First-principles data

CsRbAgSb (Ama2) by vdW-DF3-opt2 => volume of the conventional unit cell (16 atoms) 619.9 Å³